Calculated properties

| compound | symmetry | method | result |
|---|---|---|---|
| Ba<sub>3</sub>HfO<sub>15</sub>Ta<sub>4</sub> | Pc | r²SCANh | cell volume V (46 atoms) 642.6 Å³ |
| GaTaY | P4/nmm | HISS | cell volume V 130.6 Å³; number of atoms in the cell 6; volume per atom 21.77 Å³ |
| Ge<sub>7</sub>Rb<sub>7</sub>SiTe<sub>12</sub>Tl | P1 | r²SCAN+rVV10 | cell volume V 1006 Å³; number of formula units Z 1 |
| Al<sub>3</sub>Co<sub>2</sub>Ni | P4/mmm | HSE06 | cell volume V (6 atoms) 67.86 Å³ |
| SiH<sub>3</sub>Cl (silyl chloride) | Cmc2<sub>1</sub> | r²SCAN+D4 | cell volume V 321.2 Å³; number of formula units Z 4 |
| AlMgO<sub>4</sub>Sc | R3m | r2SCAN | cell volume V (hexagonal axes, 21 atoms) 226.1 Å³ |
| CoNi2CuSn4 | P3m1 | PET-MAD-S 1.6 (machine-learned potential) | cell volume V 138.3 Å³; number of formula units Z 1 |
| Co<sub>3</sub>VY | Pmmn | r2SCAN | cell volume V (Z = 4) 306.6 Å³ |
| perovskite caesium cadmium fluoride | - | r2SCAN | cell volume V 89.68 Å³; number of formula units Z 1 |
| D022 Al<sub>3</sub>Mo | - | PET-OMAD-S (machine-learned potential) | cell volume V (Z = 2) 119.1 Å³ |
| Al<sub>2</sub>CoNb | I-4m2 | revPBE | cell volume V (Z = 2) 118.4 Å³; volume per atom 14.81 Å³ |
| PtAl7 | Fmmm | PBEsol | cell volume V 494.7 Å³; number of formula units Z 4; volume per atom 15.46 Å³ |
| Ba<sub>2</sub>CeN<sub>4</sub>Th | P2/m | r2SCAN | cell volume V (Z = 1) 154.6 Å³ |
| Ti6ZnGa2 | C2/m | r2SCAN | cell volume V 293.9 Å³; number of atoms in the cell 18 |
| CdPb<sub>2</sub>Se<sub>2</sub>Te | Imm2 | MACE-MPA-0 (machine-learned potential) | cell volume V 358.0 Å³; number of atoms in the cell 12 |
| Ge<sub>2</sub>Rh<sub>2</sub>Y | I4/mmm | r2SCAN | cell volume V 174.0 Å³; number of formula units Z 2; volume per atom 17.40 Å³ |
| MgSc2HfO6 | R3 | MACE-MPA-0 (machine-learned potential) | cell volume V (hexagonal axes) 356.1 Å³; number of formula units Z 3 |
| Sb<sub>2</sub>Te<sub>3</sub> (diantimony tritelluride) | R-3m | PBE+D3 | cell volume V (hexagonal axes) 484.1 Å³; number of formula units Z 3 |
| ZrPt8 | I4/mmm | PET-OMat-S (machine-learned potential) | cell volume V 288.3 Å³; number of atoms in the cell 18 |
| TlCa2PuBr8 | P2/m | r²SCAN+rVV10 | cell volume V 415.7 Å³; number of formula units Z 1 |
| Sr2MgH6 | P-3m1 | r2SCAN | cell volume V (Z = 1) 108.5 Å³; volume per atom 12.06 Å³ |
| Cs2HfBr6 | P-3m1 | r²SCAN+rVV10 | cell volume V (9 atoms) 308.9 Å³ |
| CsCuSe<sub>4</sub> | P2<sub>1</sub> | r2SCAN | cell volume V 449.3 Å³; number of formula units Z 2 |
| CoGaMoRh<sub>5</sub> | Pmmm | PBEsol | cell volume V 106.1 Å³; number of formula units Z 1 |